Computed values

- C<sub>6</sub>H<sub>4</sub>FN<sub>3</sub> (Fdd2): rVV10 formation energy from the elements 0.06 eV/atom
- ordered Mg<sub>4</sub>In<sub>0.5</sub>Ga<sub>2.5</sub> (I-4): r2SCAN meta-GGA formation energy from the elements -0.04 eV/atom
- Ta<sub>2</sub>CrMnCo<sub>2</sub> (C2/m): SevenNet-0 (machine-learned potential) formation energy from the elements -0.22 eV/atom
- NaSb<sub>3</sub>O<sub>4</sub>Br<sub>2</sub> (Amm2): r2SCAN+rVV10 formation energy from the elements -1.43 eV/atom
- SiBr2Cl2 (C2/c): rev-vdW-DF2 formation energy from the elements -1.06 eV/atom
- MnFeNi<sub>2</sub>B<sub>4</sub> (Imm2): r2SCAN meta-GGA formation energy from the elements -0.31 eV/atom
- Cr3Si4 (I4/mmm): HSE06 hybrid DFT (remark: doubtful: it includes the strain energy of another functional's geometry) formation energy from the elements 0.08 eV/atom
- Hf<sub>5</sub>O<sub>9</sub>S (P2<sub>1</sub>/c): r2SCAN meta-GGA formation energy from the elements -3.57 eV/atom
- HfZrN<sub>2</sub>Se (C2/m): SOGGA11 formation energy from the elements -1.72 eV/atom
- NdMg<sub>2</sub>RuO<sub>6</sub> (Pc): r2SCAN meta-GGA formation energy from the elements -2.51 eV/atom
- Cu<sub>5</sub>Au (C2/m): WC (remark: doubtful: it includes the strain energy of another functional's geometry) formation energy from the elements -0.01 eV/atom
- Ta<sub>5</sub>Si<sub>4</sub> (P2<sub>1</sub>/c): r2SCAN meta-GGA formation energy from the elements -0.50 eV/atom
- calcite-type nickelous carbonate: HSEsol formation energy from the elements -1.57 eV/atom; vs observed: formation enthalpy = -689.1 kJ/mol (single crystal, 298 K)
- Hf<sub>2</sub>Ni<sub>4</sub>ZnAl (P-3m1): r2SCAN meta-GGA formation energy from the elements -0.54 eV/atom
- Cs<sub>2</sub>KVBr<sub>6</sub> (Fm-3m): r2SCAN+U+rVV10 formation energy from the elements -1.67 eV/atom
- La<sub>5</sub>CoSi<sub>2</sub> (Pbam): r2SCAN meta-GGA formation energy from the elements -0.48 eV/atom